| Formula | Space group | Theory | K0 [GPa] |
|---|---|---|---|
| Ca2ScZrO6 | P21/c | r2SCAN meta-GGA | 146 |
| orthorhombic BeSiN2 | - | AM05 | 227 |
| monoclinic WVCN | Pm | MACE-MPA-0 (machine-learned potential) | 367 |
| monoclinic TiSrBaSe4 | P21/m | DFT (PBEsol) | 32 |
| Sc3HfSn2C2 | P3m1 | r2SCAN meta-GGA | 111 |
| BaMgGa2Sn2 | P-3m1 | r2SCAN meta-GGA | 40 |
| YMg2Si2 | P4/mmm | r2SCAN meta-GGA | 74 |
| monoclinic Hg7Ag2P8Br6 | C2/m | r2SCAN meta-GGA | 52 |
| tetragonal Sn12LaCa3 | P4/mmm | r2SCAN meta-GGA | 52 |
| tetragonal GaCu2TiLa | I-4m2 | DFT (PBEsol) | 96 |
| tetragonal MgY2Si2 | P4/mbm | r2SCAN meta-GGA | 81 |
| tetragonal Ga5Rh4K | P4/nmm | r2SCAN+rVV10 | 33 |
| monoclinic NbLi3O4 | P2/c | r2SCAN meta-GGA | 100 |
| ZrSnS3 | P21/m | r2SCAN+rVV10 | 34 |
| tetragonal AlZn3Pt4Sr2 | P-4m2 | PET-OMat-S (machine-learned potential) | 88 |
| orthorhombic IrRh5RuV | Immm | r2SCAN meta-GGA | 293 |